First-principles data

Task: estimate the PBEsol result for PtNi₇Ge₂Si₆ (Pm).
Answer: volume of the conventional unit cell (16 atoms) 200.8 Å³

Task: estimate the r²SCAN result for K30CdO16 (Fmmm).
Answer: volume of the conventional unit cell 4095 Å³ and number of atoms in the cell 188

Task: estimate the r2SCAN+rVV10 result for CsRbCu2ZrSe4 (P2).
Answer: volume of the conventional unit cell 245.2 Å³, number of atoms in the cell 9 and volume per atom 27.25 Å³

Q: What does HSE03 give for Rh₆ZnPt (Cmmm)?
A: The volume of the conventional unit cell is 219.8 Å³ and the number of atoms in the cell is 16.